Simulation summary

## ZrNbN2 (space group P-1)
DFT-r2SCAN results
unit cell volume (Z = 2): 90.57 Å³
volume per atom: 11.32 Å³

## SrMg6In6 (space group Immm)
DFT-r2SCAN results
unit cell volume (26 atoms): 638.6 Å³

## S5Sr6Te (space group C2/m)
DFT-HSE06 results
unit cell volume (Z = 2): 698.6 Å³
volume per atom: 29.11 Å³

## Ir4Cd3Si (space group Fmmm)
DFT-HSE06 results
unit cell volume: 495.5 Å³
number of formula units Z: 4